Formula & Space group & System & Functional & Result \\
\hline
orthorhombic Y$_{2}$MgTe$_{4}$ & Imma, #74 & spin-unpolarized & r²SCAN+rVV10 & volume 31.8 Å³ per atom \\
Ba2Cu3O5 & Cmmm & - & r2SCAN & density of states within about 0.4 eV of the Fermi level 0.264 states/eV per atom \\
Mg2CdTe3 & Cc & F on Te's site, site 4a at 0.37 0.09 0.12, in the growth that favours it most & r²SCAN+rVV10 with HSE06 band edges & formation energy with Fermi level at valence band top (charge +1) 0.36 eV; formation energy with Fermi level at valence band top (charge -1) 3.59 eV; formation energy with Fermi level at valence band top (charge -2) 6.74 eV; formation energy with Fermi level at valence band top (charge -3) 9.71 eV \\
monoclinic BaAlSn$_{3}$ & C2/m, #12 & - & r2SCAN & volume 31.2 Å³ per atom \\
Ba2ZnO3 & C2/c & N on O's site, site 4e at 0 0.41 0.25 & r²SCAN with HSE06 band edges & unpaired electrons (charge +1) 2; unpaired electrons (charge 0) 1; unpaired electrons (charge -1) 0.00 \\
trigonal CdZn$_{5}$Se$_{3}$Te$_{3}$ & P3m1, #156 & - & PET-OMAD-S (machine-learned potential) & shear modulus (Hill average) 21.41 GPa; Young's modulus (Hill average) 56.45 GPa; elastic constant C11 79.16 GPa; elastic constant C12 38.69 GPa; elastic constant C13 32.06 GPa; elastic constant C33 103.4 GPa \\
NbNi2Zn & Fm-3m & - & r2SCAN & volume 12.9 Å³ per atom \\
cubic YMnCo$_{4}$ & F$\bar{4}$3m, #216 & - & r2SCAN & permittivity at 633 nm (ε1) -6.1; permittivity at 633 nm (ε2) 25 \\
tetragonal CuCdAuSiTe$_{4}$ & I$\bar{4}$, #82 & temperature: 300 & Boltzmann equation in r²SCAN+rVV10 & mean lattice thermal conductivity at 300 K by the Boltzmann equation in r2SCAN 0.72 W/(m K); lattice thermal conductivity in its worst direction at 300 K by the Boltzmann equation in r2SCAN 0.63 W/(m K); ratio of the best direction's lattice thermal conductivity to the worst's at 300 K by the Boltzmann equation in r2SCAN 1.21; mean width of the phonons, as a share of their frequency, at 300 K by the Boltzmann equation in r2SCAN 5.30 %; share of the lattice thermal conductivity that is tunnelling between modes at 300 K by the Boltzmann equation in r2SCAN 14.78 % \\
tetragonal MnRh$_{2}$O$_{6}$ & P4$_{2}$/mnm, #136 & - & r²SCAN+U & bulk modulus 248 GPa \\
orthorhombic Ca$_{5}$PdAu$_{2}$ & Pbam, #55 & - & r2SCAN & unscreened plasma energy of free electrons 3.05 eV; least unscreened plasma energy over polarisations 2.44 eV; lowest plasmon 10.42 eV; plasmonic quality −ε1/ε2 at 633 nm 1.1; sunlight absorbed by an opaque piece 35 %; daylight through a 10 nm film 46 % \\
tetragonal MgTi$_{2}$O$_{4}$ & I4$_{1}$/a, #88 & - & r²SCAN+U & distance to the next valence band of its spin 0.00 eV \\
R-3m BaSiF6(11-20) on P63/mmc MoSe2(0001) & - & - & r²SCAN+rVV10 with HSE06 band edges & valence offset (film less substrate) -4.95 eV; conduction offset (film less substrate) 3.97 eV \\
orthorhombic Sr$_{6}$MgZn$_{5}$ & Cmmm, #65 & - & r2SCAN & interband ε2 (0.5 eV) 73; interband ε2 (0.75 eV) 44; interband ε2 (1 eV) 17; interband ε2 (1.25 eV) 9.4; interband ε2 (1.5 eV) 9.4; interband ε2 (2 eV) 11 \\
RbCd(SO4)2 & P-3 & - & r2SCAN & electrons per atom (filled shells, O 2p) 4.9; band centre from the Fermi level (filled shells, O 2p) -2.73 eV \\
Co4GeB & Pnma & - & r2SCAN & field gradient Vzz (Ge) 10.2 ×10²¹ V/m²; field gradient's asymmetry (Ge) 0.97; quadrupole coupling size (Ge) 48.3 MHz; highest NQR line (Ge) 7.39 MHz; field gradient Vzz (B) 0.29 ×10²¹ V/m²; field gradient's asymmetry (B) 0.44 \\
Ni9ZnSb2 & P4/mmm & - & r2SCAN & magnetisation 0.076 T; spin polarisation at Fermi level -42 % \\
orthorhombic Ti$_{6}$Cd$_{2}$Cu & Fmmm, #69 & - & r²SCAN+SOC & volume 17.1 Å³ per atom \\
TaZnGaAl & I-4m2 & - & r2SCAN & permittivity at 633 nm (ε1) 10; permittivity at 633 nm (ε2) 14 \\
hexagonal Y$_{3}$AgSiS$_{7}$ & P6$_{3}$, #173 & - & r2SCAN & bulk modulus 72 GPa \\
Y3AsS & P21/m & on the lattice of Sc3AsS & OFR2 & density of states within about 0.2 eV of the Fermi level 0.721 states/eV per atom \\
orthorhombic BaSr$_{2}$F$_{8}$ & Immm, #71 & - & r2SCAN & mean Bader charge (Ba) 1.74 e; mean Bader charge (Sr) 1.74 e; mean Bader charge (F) -0.65 e \\
Gd2S3-type scandium oxide & Pnma, #62 & n-type conduction & r²SCAN with spin–orbit coupling & Seebeck coefficient at 900 K (doping 1e+18 per cm³) -617 μV/K; Seebeck coefficient at 900 K (doping 1e+19 per cm³) -420 μV/K; Seebeck coefficient at 900 K (doping 1e+20 per cm³) -228 μV/K; Seebeck coefficient at 900 K (doping 1e+21 per cm³) -77 μV/K \\
rhombohedral Ge$_{9}$C(11$\bar{2}$0) surface & R3m, #160 & 3.9 Å thick film & LDA & surface ionization energy 4.65 eV \\